r²SCAN+U gives Mg8 Mn3 O11 [No. 166] (at T = 600 K) a κph of 6.0 W/mK, a monoisotopic lattice thermal conductivity of 6.1 W/mK, a lattice thermal conductivity κL for 100 nm grains of 5.3 W/mK, a lattice thermal diffusivity (D_lat) of 1.5 mm²/s, a constant-volume heat capacity of 3.96 MJ/(m³ K) and an anharmonic linewidth/frequency (heat-capacity-weighted, %) of 3.8.
r²SCAN predicts that Li4 Mg1(01-15) surface [No. 166] has an E_surf of 0.56 J/m^2.
r²SCAN + SOC predicts that Co4 Ni3 [No. 71] has a spin magnetization μ₀M of 1.48 T.
r²SCAN predicts that Ir1 O6 Ra2 Sc1 [No. 225] has a Re(ε) at 633 nm of 6.1 and an ε2 at 633 nm of 2.7.
HSE06+D3 predicts that Co1 F7 Sn1 [No. 2] has an E_f of -2.36 eV atom⁻¹.
r²SCAN with HSE06 band edges gives a Ni_Zr center in t-ZrO2 (Δμ at the growth limit of lowest defect ΔHf) (remark: further charges may be stable) a formation energy at the VBM for charge state +2 of -0.07 eV, a formation energy at the VBM for charge state +1 of 1.93 eV, a formation energy at the VBM for charge state 0 of 2.98 eV, a formation energy at the VBM for charge state -1 of 4.50 eV and a formation energy at the VBM for charge state -2 of 6.82 eV.
r²SCAN+rVV10 gives Li1 Na1 Te4 Y2 [No. 10] an electric field gradient (EFG) Vzz at sodium nuclei of 0.02 ×10²¹ V/m², an EFG asymmetry parameter η at the Na site of 0.64, a modulus of the sodium nuclear quadrupole coupling e²Qq/h of 0.050 MHz, a highest NQR transition frequency for Na of 0.026 MHz and an electric field gradient (EFG) Vzz at lithium nuclei of 0.00 ×10²¹ V/m².
PBEsol on HSE06 bands predicts that n-type conduction in 1T-ZrSe2 (remark: The power factor isn't converged with the carriers' mesh of wavevectors) has a ħω_max of 31 meV.